Computed values

At the TASK level, YWO4 (Cmmm) (+3% biaxial strain in the (010) plane) shows a theoretical band-gap energy of 0.0 eV.

According to HSE06 hybrid DFT, MgSb2H4F16 (P-1) has a theoretical band-gap energy of 7.5 eV.

According to r2SCAN+U, Pu2Cl3F (C2/m) has a theoretical band-gap energy of 0.0 eV.

According to HSE06 hybrid DFT, SnSi8C (R3m) has a theoretical band-gap energy of 0.0 eV.